Calculations on holes in 2H-silver indium oxide with r²SCAN + spin-orbit coupling (remark: The undoped crystal's own electrons and holes change the coefficient by 10 μV/K or more up to 10¹⁸ per cm³ at 600 K and up to 10¹⁹ at 900 K, and the second set's often at heavier doping and lower temperature too. Those values, of which some even have their sign reversed, hang on the gap, and on giving electrons and holes the same relaxation time. r2SCAN usually makes a gap too narrow. HSE06 gives these bands a gap of 1.64 eV) yield a Seebeck coefficient at 600 K (doping 1e+18 per cm³) of 690 μV/K, a Seebeck coefficient at 600 K (doping 1e+19 per cm³) of 629 μV/K, a Seebeck coefficient at 600 K (doping 1e+20 per cm³) of 432 μV/K and a Seebeck coefficient at 600 K (doping 1e+21 per cm³) of 231 μV/K.

Calculations on CsKLi2Te2 in P4mm, no. 99 with r²SCAN+rVV10 yield an energy above hull of 18 meV/atom, a cohesive energy of 2.91 eV/atom, a density of 3.74 g/cm³ and a formation energy with spin-orbit coupling of -1.242 eV/atom.

With DFT-r2SCAN, we obtain for AuNSc3 in Imma, no. 74 a field gradient Vzz (N) of -0.13 ×10²¹ V/m², a field gradient's asymmetry (N) of 0.55, a quadrupole coupling size (N) of 0.063 MHz and a highest NQR line (N) of 0.056 MHz.

With r²SCAN+D4, we obtain for Os in P63/mmc a longitudinal speed of sound of 6.01 km/s, a transverse speed of sound of 3.55 km/s and a Debye temperature of 486 K. In the lab, Os (P63/mmc) shows a longitudinal speed of sound of 5750 m/s (polycrystal, 293 K), a transverse speed of sound of 3340 m/s, or 3.34 km/s (hcp) and a Debye temperature of 500 K (0 K).

With DFT-r2SCAN, we obtain for ZnIn3Ga3Ge2 in P-62m a states at the Fermi level per eV per atom of its element (Zn 3d) of 0.011, a states at the Fermi level per eV per atom of its element (In 5s) of 0.15, a states at the Fermi level per eV per atom of its element (In 5p) of 0.23, a states at the Fermi level per eV per atom of its element (Ga 4s) of 0.13, a states at the Fermi level per eV per atom of its element (Ga 4p) of 0.26 and a states at the Fermi level per eV per atom of its element (Ge 4s) of 0.061.

Calculations on C8H4N8 in P21, no. 4 with r²SCAN+rVV10 yield an electrons per atom (filled shells, C 2p) of 2.7, a band centre from the valence band top (filled shells, C 2p) of -4.96 eV, an electrons per atom (filled shells, H 1s) of 0.7, a band centre from the valence band top (filled shells, H 1s) of -5.46 eV, an electrons per atom (filled shells, N 2p) of 3.1 and a band centre from the valence band top (filled shells, N 2p) of -4.53 eV.

Calculations on K2LiMnH6 in P-3m1 with DFT-PBEsol (remark: without LO-TO splitting) yield a highest zone-center phonon frequency of 1606 cm-1.

With r²SCAN shifted to the HSE06 gap, we obtain for BaCaO6Pu in P-31c, no. 163 a refractive index at 589 nm (across c) of 2.18 and a refractive index at 589 nm (along c) of 2.10.

With HISS, we obtain for AsCuS2 in Pnma, no. 62 a calculated band gap of 1.45 eV.

Calculations on selenium substituting for sulfur (next to 3 Hf and 3 Sc) in C2HfS2Sc3 in P3m1, no. 156 (1/8 substitution) with DFT-HSE06 yield a substitution energy of 0.71 eV.

With HSE06 + spin-orbit coupling, we obtain for electrons in V2Te2O9 in Fdd2 (remark: The electrons are so heavy that they may hop rather than move in bands, which the calculation assumes) a highest power factor over relaxation time (300 K) of 6.2 ×10¹⁰ W/(m K² s), a highest power factor over relaxation time (600 K) of 8.1 ×10¹⁰ W/(m K² s) and a highest power factor over relaxation time (900 K) of 8.3 ×10¹⁰ W/(m K² s).

Calculations on a self-trapped hole in Cu2CdSnSe2S2 in C2 with DFT-r2SCAN (remark: no self-trapped carrier was found) yield a trapping energy of 0.00 eV.

Calculations on Mn6S4SeTe in Cm (+1% uniaxial strain along [001]) with DFT-r2SCAN (remark: not the ground state) yield a net magnetic moment of 2.50 μB/atom.

With DFT-r2SCAN, we obtain for AgAl4Pt3Sr2 in P-4m2, no. 115 an elastic constant (C11) of 132 GPa, an elastic constant (C12) of 64.9 GPa, an elastic constant (C13) of 89.0 GPa, an elastic constant (C33) of 123 GPa, an elastic constant (C44) of 34.6 GPa and an elastic constant (C66) of 16.7 GPa.

With DFT-r2SCAN, we obtain for Au4PdY5 in P4/mmm, no. 123 a states at the Fermi level of 0.55 per eV per atom.

With DFT-r2SCAN, we obtain for the (001) surface plane of epsilon-dititanium nitride in P42/mnm, no. 136 (top layer a half layer of Ti2N, then Ti2N) a tensile surface stress averaged over directions of 0.4 N/m.